Computed values

PET-OMAD-S (machine-learned potential) run on ordered Mg₀.₅Cd₀.₅S₀.₂₅Se₀.₇₅ (space group Cm) finished: bulk modulus B_0 = 50 GPa
r²SCAN run on L10 MnGa finished: shear modulus μ = 68.7 GPa, Young's modulus (Y) = 168 GPa, Poisson's ratio = 0.22, calculated density = 7.33 g/cm3, bulk modulus of elasticity = 100 GPa, universal anisotropic index = 0.21
r2SCAN+rVV10 shifted to the HSE06 gap run on CsTlPb2Cl6 (space group Amm2) finished: absorption threshold for vertical transitions at α = 1 μm⁻¹ = 3.30 eV, calculated absorption threshold measured from the band-gap energy = 0.09 eV, absorption threshold for vertical transitions at α = 10 μm⁻¹ = 3.98 eV, direct absorption coefficient at 589 nm = 0.00 per μm, ideal PCE at 0.5 μm absorber thickness (direct transitions only) = 2.2 %
GGA-PBEsol run on Mn₃Pt₄Ni₄ (space group Immm), (001) biaxial strain, ε = -0.75% (remark: not the ground state) finished: V/N = 12.6 Å^3/atom
r²SCAN run on LaMn₄Al₈ (space group I4/mmm) finished: shear modulus μ = 73 GPa, Young's modulus (Y) = 172 GPa
r2SCAN+rVV10 run on HgP₂ (space group P6₃/mmc) finished: calculated density = 6.46 g/cm3, energy relative to competing phases = 38 meV atom⁻¹, cohesive energy of the solid = 2.57 eV/atom
r²SCAN run on dirubidium monofluorophosphate (space group Pnma) finished: pressure coefficient of the band gap dE_g/dP = 152 meV/GPa, calculated slope of E_g versus the natural logarithm of volume = -4.45 eV, calculated volume deformation potential of the minimum direct band gap = -4.45 eV, bulk modulus of elasticity = 29.3 GPa
PET-OMat-S (machine-learned potential) run on Y2GaTe (space group Cmcm), (001) surface, 6.2 Å film finished: surface energy = 0.95 J m⁻²